First-principles data

Compound	Space group	Case	Theory	Result
Cd2SnSiAs4	No. 82	-	PET-OMAD-S (machine-learned potential)	lowest optical phonon at the zone centre (negative if imaginary) 40.83 cm⁻¹; mean lattice thermal conductivity at 300 K 5.339 W/(m K); lattice thermal conductivity across the c axis at 300 K 5.586 W/(m K); lattice thermal conductivity along the c axis at 300 K 4.846 W/(m K); mean lattice thermal conductivity at 300 K with a single isotope of each element 5.408 W/(m K)
KNaTa2O6	No. 38	-1.5% biaxial strain in the (100) plane	DFT (PBEsol)	lowest optical phonon at the zone centre (negative if imaginary) -106.3 cm⁻¹; mean electronic relative permittivity 5.358; long-wavelength refractive index (mean over directions) 2.315